Simulation summary

Q: What does r²SCAN give for In3PtSc3Sn2 (space group P-62m, no. 189)?
A: The In 5p PDOS per atom integrated over occupied states is 2.3, the normalized first moment of the occupied In 5p projected density of states about E_F is -3.98 eV, the Sn 5s PDOS per atom integrated over occupied states is 1.3, the normalized first moment of the occupied Sn 5s projected density of states about E_F is -8.34 eV, the Sn 5p PDOS per atom integrated over occupied states is 3.1 and the normalized first moment of the occupied Sn 5p projected density of states about E_F is -3.26 eV.

Q: What does r²SCAN give for alpha-Li2O (+6.75% shear deformation between [001] and [110])?
A: The ε(0) is 7.
Experiment gives unstrained Li2O (Fm-3m) a static permittivity of 6 (at 7-15 GHz, before irradiation, microwave cavity perturbation).

Q: What does rMS-RPBEl give for AgF6RbSi (space group P312, no. 149)?
A: The electron band mass is 0.78 m₀.

Task: estimate the r²SCAN+rVV10 with HSE06 band edges result for Cd vacancy in Cu2CdGeTe2Se2 (space group C2).
Answer: (0/−) level relative to the valence band maximum 0.04 eV, (0/−) level's depth below the conduction band minimum 0.75 eV, (−/2−) level relative to the valence band maximum 0.15 eV and (−/2−) level's depth below the conduction band minimum 0.64 eV

Q: What does r²SCAN give for CaIrNiP2 (space group I-4m2, no. 119)?
A: The Ca 3d partial density of states at the Fermi level per eV per Ca atom is 0.37, the Ni 3d partial density of states at the Fermi level per eV per Ni atom is 0.98, the Ir 5d partial density of states at the Fermi level per eV per Ir atom is 0.84 and the P 3p partial density of states at the Fermi level per eV per P atom is 0.32.

Q: What does HSE06 give for F6In2Si (space group P6_3mc, no. 186)?
A: The calculated minimum direct band gap is 4.66 eV and the bandgap calculated with spin–orbit coupling (SOC) is 4.63 eV.

Q: What does LDA give for CuAlSn2O6 (space group R3)?
A: The average volume per atom is 11 Å³ per atom.

Q: What does r²SCAN+rVV10 give for AsLa6Si2Te3 (space group C2/m, no. 12)?
A: The N(E_F) with SOC is 0.24 per eV per atom.

Task: estimate the r²SCAN shifted to the HSE06 gap result for Lu2MoO6 (space group C2/c, no. 15).
Answer: refractive index for 589 nm light polarised parallel to the b-axis 2.17, 589 nm refractive index for polarization 11° off the c-axis 2.25 and RI at 589 nm (vibration direction 30° from a) 2.30

Task: estimate the r²SCAN+U result for MnO4SnZn (space group P4_122, no. 91) (at 600 kelvin).
Answer: median heat-carrier MFP 44 nm, median phonon group velocity (heat-carrying modes) 3.1 km/s and κ-weighted median phonon relaxation time 11 ps

Task: estimate the r²SCAN result for Au2Pd5Te (space group I4/mmm, no. 139).
Answer: average volume per atom 16 Å³ per atom

Q: What does r²SCAN give for TaO(AsO4) (space group P4/n)?
A: The rms thermal displacement of Ta atoms parallel to c at 298 K is 0.056 Å, the root mean square atomic displacement (Ta, ⊥ c, 298 K) is 0.062 Å, the rms thermal displacement of As atoms parallel to c at 298 K is 0.075 Å, the root mean square atomic displacement (As, ⊥ c, 298 K) is 0.062 Å, the rms thermal displacement of O atoms parallel to c at 298 K is 0.091 Å and the root mean square atomic displacement (O, ⊥ c, 298 K) is 0.090 Å.

Q: What does GW (G0W0 from r²SCAN) give for CuF4Na2 (space group P2_1/c, no. 14)?
A: The energy separation between the spin-up and spin-down valence band maxima is 0.55 eV, the abs(E_CBM↑ − E_CBM↓) is 1.47 eV, the quasiparticle weight at the valence band maximum is 0.73 and the quasiparticle renormalization factor Z at the CBM is 0.72.

Task: estimate the r²SCAN+rVV10 with HSE06 band edges result for Pa-3 PtAs2(100) on Pa-3 RuSe2(100).
Answer: VBM of the film relative to the substrate 0.884 eV

Task: estimate the r²SCAN+U result for BaMn2O11Ru4 (space group C2/c, no. 15).
Answer: elastic constant C11 286 GPa, elastic constant C12 141 GPa, elastic constant C13 120 GPa, elastic constant C22 276 GPa, elastic constant C23 105 GPa and elastic constant C33 202 GPa

Q: What does r²SCAN+rVV10 give for the 155Gd Mössbauer parameters of Cl2GdI (space group C2/m, no. 12)?
A: The Gd IS (vs. SmPd3 source) is 0.53 mm/s, the Gd quadrupole interaction eQV_zz is -1.80 mm/s, the V_zz at the Gd nucleus is -4.10 ×10²¹ V/m² and the gadolinium electric field gradient (EFG) asymmetry parameter is 0.18.